Computed values

HgZrF6 (space group Fm-3m) by r2SCAN => distance to the next valence band 0.00 eV
SrNaPS4 (space group P2_1/m, #11) by r2SCAN+rVV10 => distance to the next valence band 0.12 eV
ScBa2Cl7 (space group P2_1/c, #14) by r2SCAN+rVV10 => distance to the next valence band 0.00 eV
ZnMg2N2 (space group C2/m, #12) by r2SCAN => distance to the next valence band 0.61 eV
wurtz-stannite CdAg2SiS4 by r2SCAN => distance to the next valence band 0.13 eV
LiRbBr2 (space group Cmcm, #63) by r2SCAN+rVV10 => distance to the next valence band 0.11 eV
In6Ba8O17 (space group C2/m, #12) by r2SCAN => distance to the next valence band 0.09 eV
BiSr2BaLi3Sb2 (space group Amm2, #38) by r2SCAN+rVV10 => distance to the next valence band 0.00 eV
MgTiIrAl (space group F-43m) by r2SCAN => distance to the next valence band 0.00 eV
LaKSiS4 (space group P2_1, #4) by r2SCAN+rVV10 => distance to the next valence band 0.15 eV
AlReGe (space group I4mm, #107) by r2SCAN => distance to the next valence band 0.98 eV
AgSnAsS4 (space group Imma) by r2SCAN => distance to the next valence band 0.00 eV
Tl3BS4 (space group C2, #5) by r2SCAN+rVV10 => distance to the next valence band 0.21 eV
InRb6P3S14 (space group C2/c, #15) by r2SCAN+rVV10 => distance to the next valence band 0.05 eV
Na4OI2 (space group I4/mmm) by r2SCAN => distance to the next valence band 0.00 eV
LaCsGeI6 (space group P312, #149) by r2SCAN+rVV10 => distance to the next valence band 0.45 eV
NbBiSr2O6 (space group P4mm, #99) by r2SCAN => distance to the next valence band 1.92 eV
SnAlCuSe4 (space group I-4, #82) by r2SCAN+rVV10 => distance to the next valence band 0.02 eV
MgCa2Sb2 (space group Cmc2_1, #36) by r2SCAN+rVV10 => distance to the next valence band 0.10 eV
La2ReO5 (space group I4/m) by r2SCAN => distance to the next valence band 0.00 eV
benjaminite Bi7Ag3S12 by r2SCAN => distance to the next valence band 0.26 eV
orthorhombic SiSe2 (space group Ibam) by r2SCAN+rVV10 => distance to the next valence band 0.69 eV
C12H12N2O5 (space group P-1, #2) by r2SCAN+rVV10 => distance to the next valence band 0.00 eV
MgHgSe2 (space group R3m) by r2SCAN+rVV10 => distance to the next valence band 0.00 eV